Simulation summary

| formula | space group | case | method | result |
|---|---|---|---|---|
| Dy2S4Sr | Pnma, orthorhombic | T = 600 K | r2SCAN | phonon frequency at 50% of cumulative κ_lat (grain size 100 nm) 49 cm-1; phonon frequency at 90% of cumulative κ_lat (grain size 100 nm) 114 cm-1 |
| AlHfNTiZr | Amm2, orthorhombic | superlattice with 1/1 periodicity | r2SCAN | density ρ 7.441 g/cm3; ⟨d_NN⟩ 2.305 Å; a-axis lattice constant 8.828 Å; b 3.245 Å; lattice parameter c 11.17 Å; average nearest-neighbor distance around Zr (CN = 2) 2.248 Å |
| Ca3Ag4Sn2 | C2/m | - | r2SCAN | tin electric field gradient (V_zz) 16.9 ×10²¹ V/m²; EFG asymmetry (Sn) 0.03 |
| Sr4OBr6 | P63mc | - | r2SCAN+rVV10 and r2SCAN | strongest IR peak position 363 cm-1; integrated molar absorption coefficient of the strongest IR band 884 km/mol; total IR intensity 2297 km/mol; ω_LO,max 396 cm-1 |